Calculated properties

At the HSE06+SOC level, Al2Te5 (#87) shows a Seebeck coefficient at zero doping and 900 K with 1/τ(E) ∝ DOS(E) of -606 uV/K.